DFT results

| Compound | Space group | Case | Method | Result |
|---|---|---|---|---|
| KH₄F₅ | #88 | Vac_F, on the 4b lattice site at 0, 0.25, 0.62 | DD-RSH-CAM | transition level above valence band (+1/-1) 11.35 eV; transition level below conduction band (+1/-1) 4.18 eV |
| CuAlTeSe | Cc | Cu vacancy | HSE06 | transition level above valence band (0/-1) 0.07 eV; transition level below conduction band (0/-1) 2.09 eV |